## monoclinic Nb<sub>10</sub>C<sub>7</sub> in C2/m
r2SCAN results
modulus of rigidity (G): 137.7 GPa
modulus of elasticity: 346 GPa

## monoclinic In<sub>18</sub>GeSb<sub>6</sub>S<sub>35</sub> in Pm
HSEsol results
magnetic moment per atom: 0.00 Bohr magnetons per atom

## triclinic Li<sub>2</sub>AgPuCl<sub>8</sub> in P-1
r2SCAN+U results
magnetic moment per atom: 0.00 Bohr magnetons per atom

## orthorhombic Ba<sub>3</sub>Rh<sub>3</sub>In in Cmcm
r2SCAN results
ε<sub>2</sub> at 0.5 eV excluding the intraband (Drude) term: 30
ε<sub>2</sub> at 0.75 eV excluding the intraband (Drude) term: 28
ε<sub>2</sub> at 1 eV excluding the intraband (Drude) term: 24
ε<sub>2</sub> at 1.25 eV excluding the intraband (Drude) term: 20
ε<sub>2</sub> at 1.5 eV excluding the intraband (Drude) term: 22
ε<sub>2</sub> at 2 eV excluding the intraband (Drude) term: 18

## tetragonal Mg<sub>4</sub>RhPt<sub>3</sub> in I4/mmm
r2SCAN results
colour parameter L*: 85
a* (CIELAB colour): 0.00
CIELAB b*: 6
metric chroma C*<sub>ab</sub>: 6

## (010) orthorhombic VMo<sub>2</sub> surface in Cmcm, 13.0 Å slab
r2SCAN results
electron work function: 4.57 eV

## orthorhombic Ca<sub>2</sub>Al<sub>2</sub>Se<sub>5</sub> in Ima2
r2SCAN0 results
theoretical smallest valence-to-conduction band gap at the same k-point: 2.422 eV

## rhombohedral Na<sub>3</sub>Sc<sub>2</sub>(BO<sub>3</sub>)<sub>3</sub> in R-3c
r2SCAN results
band-gap shift per unit pressure: 13.3 meV/GPa
theoretical bandgap volume deformation potential α<sub>V</sub>: -1.45 eV
theoretical volume deformation potential of the minimum direct band gap: -1.45 eV
bulk modulus: 109 GPa

## rhombohedral LuMo<sub>6</sub>S<sub>8</sub> in R-3
r2SCAN results
colour parameter L*: 74
a* (CIELAB colour): 0.00
CIELAB b*: 7
metric chroma C*<sub>ab</sub>: 7

## K2SICl3Br2 in Fmm2
MACE-MPA-0+D3(BJ) (machine-learned potential) results
remark: without LO-TO splitting
highest Γ-point phonon frequency: 303 1/cm

## rhombohedral CaNiF<sub>6</sub> in R-3
HSE06 results
theoretical minimum direct band gap: 4.46 eV
theoretical band gap with SOC: 4.40 eV

## (11-2) monoclinic GdInBr<sub>6</sub> surface in C2
r2SCAN+rVV10 results
surface energy γ: 0.22 J m⁻²

## Mg2ZrIn in P4/mmm
r2SCAN results
room-temperature resistivity: 17.1 μΩ·cm

## LuCu2Si2 in I4/mmm, (001) surface, ending in half a plane of Lu over Si
r2SCAN results
electron work function: 3.55 eV

## α-Ta2C in P-3m1, -3% biaxial strain in the (10-10) plane
r2SCAN results
D(E) averaged from about 0.2 eV below to about 0.2 eV above E<sub>F</sub>: 0.211 states/eV per atom
strain energy E<sub>s</sub>: 45.18 meV/atom
mean in-plane stress σ<sub>∥</sub> (positive = tensile): -17.94 GPa

## rhombohedral Mn<sub>3</sub>NiMgO<sub>8</sub> in R-3m, #166
r2SCAN+U results
Mn–O nearest-neighbor distance: 1.90 angstrom
Mg–O nearest-neighbor distance: 2.06 angstrom
Ni–O nearest-neighbor distance: 2.08 angstrom

## amorphous Sb31Ge22Se47
r2SCAN+rVV10 results
remark: a learned potential made the glass
harmonic heat capacity at 500 K: 0.270 J/(g K)
harmonic heat capacity at 600 K: 0.272 J/(g K)

## orthorhombic CsRb<sub>2</sub>CdF<sub>5</sub> in Immm
HSE06 results
theoretical bandgap: 6.30 eV

## monoclinic RbBaAsS<sub>4</sub> in P2<sub>1</sub>/m
r2SCAN results
r2SCAN band gap without spin-orbit coupling: 2.17 eV

## rhombohedral In<sub>3</sub>Ga<sub>3</sub>Sn in R-3
r2SCAN results
nearest-neighbour Ga–Ga distance: 2.71 angstrom
In–Ga nearest-neighbor distance: 2.90 angstrom
Ga–Sn nearest-neighbor distance: 2.94 angstrom

## Rb2SeBr4 in I4/mmm, +2% biaxial strain in the (110) plane
SG4 results
static k value: 7.5

## CsNbBr6 in R-3m, on the lattice of CsNbCl6
HSE06 results
theoretical bandgap: 2.04 eV

## TiPt7Ge2 in I4/mmm
r2SCAN results
ρλ along the worst axis: 27.2 ×10⁻¹⁶ Ω m²

## monoclinic PtN<sub>2</sub>S<sub>2</sub> in C2/m
r2SCAN+rVV10 results
absolute value of the nuclear quadrupole coupling constant of sulfur: 10.9 MHz
frequency of the uppermost S NQR line: 5.43 MHz

## FeRuP4 in P2/m
r2SCAN + SOC results
remark: The undoped crystal's own electrons and holes change the coefficient by 10 μV/K or more up to 10¹⁹ per cm³ at 600 K and up to 10²⁰ at 900 K, and the second set's often at heavier doping and lower temperature too. Those values hang on the gap, and on giving electrons and holes the same relaxation time. r2SCAN usually makes a gap too narrow. HSE06 gives these bands a gap of 1.11 eV
intrinsic Seebeck coefficient at 300 K with DOS scattering: 392 μV K⁻¹
intrinsic Seebeck coefficient at 600 K with DOS scattering: 102 μV K⁻¹
intrinsic Seebeck coefficient at 900 K with DOS scattering: 33 μV K⁻¹

## La2MgPt3Ga4 in P-4m2
r2SCAN results
bulk modulus B: 108 GPa

## C11H9CuIN3O in P-1
r2SCAN + SOC results
remark: The undoped crystal's own electrons and holes change the coefficient by 10 μV/K or more up to 10¹⁹ per cm³ at 900 K, and the second set's often at heavier doping and lower temperature too. Those values, of which some even have their sign reversed, hang on the gap, and on giving electrons and holes the same relaxation time. r2SCAN usually makes a gap too narrow. HSE06 gives these bands a gap of 2.62 eV; The holes are so heavy that they may hop rather than move in bands, which the calculation assumes
thermoelectric power of the undoped crystal at 900 K: -785 μV K⁻¹

## orthorhombic CrCu<sub>3</sub> in Pmmn, ε<sub>biax</sub> = -1% in the (001) plane
r2SCAN results
theoretical bandgap: 0.00 eV

## orthorhombic BaAg<sub>2</sub>SiSe<sub>2</sub>Te<sub>2</sub> in Fmm2
HSE06 results
theoretical smallest valence-to-conduction band gap at the same k-point: 1.464 eV

## tetragonal Cs<sub>2</sub>OsOCl<sub>5</sub> in I4mm
r2SCAN+rVV10 results
ΔH<sub>f</sub>: -1.53 eV atom⁻¹

## orthorhombic ScMnGa in Imma
r2SCAN results
nearest-neighbour Mn–Mn distance: 2.58 angstrom
Mn–Ga nearest-neighbor distance: 2.63 angstrom
Sc–Mn nearest-neighbor distance: 3.05 angstrom

## Cu<sub>0.875</sub>Ag<sub>0.125</sub>GaS<sub>2</sub> in I-42d, random-alloy phase
r2SCAN results
average first-neighbour Cu–S interatomic distance: 2.30 angstrom
average first-neighbour Ag–S interatomic distance: 2.49 angstrom